crystal  symmetry  theory  density of states within about 0.2 eV of the Fermi level [states/eV per atom]
NbCo₃Al₂  P4/mmm, no. 123  TM  0.493